DFT results

AgLiCu₂Br₄ in I222 (in the KLiCu₂Br₄ lattice) was studied in PBEsol, where its lowest optical-branch frequency at the BZ center (negative for an imaginary mode) equals -25.10 cm-1.
Within r²SCAN with spin–orbit coupling, electrons in Ag2HgGeTeS3 in Cm (remark: The undoped crystal's own electrons and holes change the coefficient by 10 μV/K or more up to 10¹⁸ per cm³ at 600 K and up to 10¹⁹ at 900 K, and the second set's often at heavier doping and lower temperature too. Those values hang on the gap, and on giving electrons and holes the same relaxation time. r2SCAN usually makes a gap too narrow. HSE06 gives these bands a gap of 0.80 eV) is found to have a maximum power factor per unit relaxation time (PF/τ) for Seebeck magnitudes ≥ 100 μV/K at 600 K of 3.6 ×10¹⁰ W/(m K² s) and a maximum power factor per unit relaxation time (PF/τ) for Seebeck magnitudes ≥ 100 μV/K at 900 K of 10 ×10¹⁰ W/(m K² s).
K₂NaI₃ in Immm was studied in r²SCAN+rVV10, where its splitting of the top two valence bands equals 0.00 eV.
Within r2SCAN, Mg₅Zn₄Ga in P4/mmm is found to have a real dielectric function ε_1(633 nm) of -26 and an optical dielectric constant (imaginary part, 633 nm) of 7.3.
sodium trifluoromanganate in R3c was studied in r²SCAN+U, where its average spin moment per Mn atom including induced moments equals 5 μ_B.
Within r²SCAN+rVV10, K₃Sc₃NpTe₈ in R3̄m is found to have an energy above the ground-state hull of 29 meV per atom, an energy of cohesion of 4.09 eV/atom, a crystallographic density D_x of 4.88 g/cm3 and a SOC-corrected formation energy of -1.392 eV/atom.
Within r²SCAN+U, ZnMnIn₂F₆ in Fm3̄m is found to have a magnitude of C_Q(Mn) of 0.089 MHz, a position of the highest-frequency peak in the manganese NQR spectrum of 0.027 MHz, an electric field gradient (EFG) V_zz at indium nuclei of 0.00 ×10²¹ V/m², an electric field gradient (EFG) V_zz at fluorine nuclei of 7.33 ×10²¹ V/m² and an EFG asymmetry (F) of 0.00.
C₆H₁₂Cl₄N₂O₂Sn in P1̄ was studied in r²SCAN+rVV10, where its energy above the ground-state hull equals 160 meV per atom, its energy of cohesion equals 4.17 eV/atom, its crystallographic density D_x equals 2.08 g/cm3 and its SOC-corrected formation energy equals -0.532 eV/atom.
Within r²SCAN+rVV10, CsHg2VCl8 in P-1 is found to have an electric field gradient (EFG) V_zz at cesium nuclei of -6.39 ×10²¹ V/m², an EFG asymmetry (Cs) of 0.50, a magnitude of C_Q(Cs) of 0.530 MHz, a position of the highest-frequency peak in the cesium NQR spectrum of 0.111 MHz, an electric field gradient (EFG) V_zz at vanadium nuclei of -7.11 ×10²¹ V/m² and an EFG asymmetry (V) of 0.48.
Within SCAN+rVV10, a (010) slab of IrSb₂ in P2₁/c (film thickness 13.1 Å) (remark: doubtful: it includes the strain energy of another functional's geometry) is found to have a surface energy of 1.44 J/m2.
Within r2SCAN, a random alloy of LaSc0.25Rh0.75O3 in Pnma is found to have a formation energy from the elements of -2.75 eV/atom.
Within r²SCAN+rVV10 shifted to the HSE06 gap, LiPuI₄ in P2/m is found to have a 589 nm refractive index along an indicatrix axis inclined at 25° to a of 2.01, a refractive index along the b axis at 589 nm of 2.07 and a n(589 nm) at 24° from c of 2.09.
A (110) slab of TiFe₂Rh (thickness ~8 Å, Os replacing the outermost Fe atoms) was studied in BLYP, where its net spin moment equals 0.67 Bohr magnetons per atom.
LiPbP3O9 in P-1 was studied in r2SCAN, where its m*_DOS (electrons) equals 2.0 mₑ, its N_c at 300 K equals 7.2e+19 per cm³, its E_CB2 − E_CB1 equals 0.16 eV, its hole effective mass m_h* equals 2.8 mₑ, its m*_DOS,h equals 4.4 mₑ and its effective density of states in the valence band at 300 K equals 2.3e+20 per cm³.
Within r²SCAN+rVV10, Tl₃Bi₂PuTe₆ in C2/m is found to have a largest local spin moment inside an integration sphere of 4.99 μ_B.
Within r2SCAN, Mg₃Ni₂PdIn₃ in P6̄2m is found to have a mean atoms-in-molecules (AIM) charge on Mg of 1.56 e, a mean atoms-in-molecules (AIM) charge on Ni of -0.84 e, a mean atoms-in-molecules (AIM) charge on Pd of -1.99 e and a mean atoms-in-molecules (AIM) charge on In of -0.33 e.